DFT results

compound, symmetry, case, method, remark, result, observed
triclinic CaAgNa2F6, "P1, no. 1", -, r²SCAN, -, minimum silver–fluorine bond distance d_min 2.11 Å; minimum calcium–fluorine bond distance d_min 2.18 Å; minimum sodium–fluorine bond distance d_min 2.20 Å, -
hexagonal CuNiSr2Sb2, "P-6m2, no. 187", "point defect Co_Ni, site fraction 1/4", AM05, doubtful: it includes the strain energy of another functional's geometry, substitution energy E_sub 0.94 eV, -
tetragonal CuNa2RbO2, "I4mm, no. 107", -, r²SCAN, -, m_e* 0.67 m0, -
triclinic C27H29NO6S, "P1, no. 1", -, r2SCAN+rVV10, -, n-type DOS effective mass 6.5 m0; effective DOS N_c (T = 300 K) 4.2e+20 cm^-3; splitting between the lowest and second-lowest conduction bands 0.46 eV; valence-band hole effective mass 31 m0; hole DOS effective mass 12 m0; valence band effective density of states N_v at 300 K 1.1e+21 cm^-3, -
Mo2Co, I4/mcm, -, r²SCAN, -, dip position in the reflection spectrum 410 nm; reflectance at the dip 58 %, -
Pd5Ag7Sn3Sb, Pm, "Pb substituting for Ag (site 6 of 7), 1 in 14", r2SCAN+SOC, doubtful: it includes the strain energy of another functional's geometry, substitution energy E_sub 0.83 eV, -
MgAl2TiO6, Pna21, -, r²SCAN, -, average volume per atom 9.9 A^3/atom, -
orthorhombic Zn2Na2Si2O7, "Ama2, no. 40", -, HSE, -, theoretical bandgap 5.31 eV, -
trigonal Zn8RuSc3, "P3m1, no. 156", -, r²SCAN, -, Fermi-level density of states 0.55 per eV per atom, -
monoclinic Na3GeTe3, "P21/c, no. 14", -, r2SCAN+rVV10, -, density ρ 4.00 g/cm³; E_compound − E_competing phases 11 meV atom⁻¹; E_coh per atom 2.92 eV per atom, Na3GeTe3 (monoclinic): density = 3.91 g/cm³ (X-ray density)
YSc3Ag4, P4/mmm, -, r²SCAN, -, unscreened free-carrier plasma energy ħω_p 4.88 eV; lowest principal unscreened plasma frequency 4.46 eV; lowest volume plasmon energy E_p 11.11 eV; plasmonic quality factor −ε_1/ε_2 at 633 nm 0.37; percentage of solar radiation absorbed by an opaque slab 40 %; daylight transmittance of a 10 nm film 51 %, -
CaAu4In2Al, R-3m, -, r²SCAN, -, unscreened free-carrier plasma energy ħω_p 6.13 eV; lowest principal unscreened plasma frequency 4.52 eV; lowest volume plasmon energy E_p 10.91 eV; plasmonic quality factor −ε_1/ε_2 at 633 nm 0.53; percentage of solar radiation absorbed by an opaque slab 26 %; daylight transmittance of a 10 nm film 18 %, -